Simulation summary

We ran r2SCAN+U on MgV₂O₃ in P3̄m1 and found that its cell volume (Z = 1) is 58.74 Å³ and its volume per atom is 9.790 Å³.

When Ba₄Ga in I4/m is calculated with PBEsol, the cell volume (10 atoms) is 468.3 Å³.

We ran PET-OMAD-S (machine-learned potential) on Mg₃Zn₅Ge₄ in P4̄3m and found that its cell volume (12 atoms) is 224.3 Å³ and its volume per atom is 18.69 Å³.

When ScRh₃H₄ in Pm3̄m is calculated with r2SCAN, the cell volume (Z = 1) is 67.52 Å³.

When AgCuIn₂Te₄ in I4̄ is calculated with HSE06, the cell volume (Z = 2) is 517.5 Å³ and the volume per atom is 32.34 Å³.

We ran r2SCAN on La₂InSn in Amm2 and found that its cell volume is 261.7 Å³ and its number of atoms in the cell is 8.

We ran PBEsol on ScVTa₂O₈ in P2 and found that its cell volume is 134.2 Å³, its number of atoms in the cell is 12 and its volume per atom is 11.18 Å³.

When tungsten(IV) selenide (WSe₂) in C2/m is calculated with r2SCAN+rVV10, the cell volume (Z = 4) is 257.9 Å³.

We ran HSE06+D3 on tin ditelluride (SnTe₂) in P3̄m1 and found that its cell volume is 86.73 Å³ and its number of formula units Z is 1.

When Tm₁₀AsS₁₁ in C2/m is calculated with r2SCAN, the cell volume is 1947 Å³ and the number of atoms in the cell is 88.

When La₈LuAgSi₆O₂₆ in P3 is calculated with r2SCAN, the cell volume is 578.8 Å³, the number of atoms in the cell is 42 and the volume per atom is 13.78 Å³.

We ran MS2 on CrCo₂Ge Heusler alloy and found that its cell volume is 183.9 Å³ and its number of atoms in the cell is 16.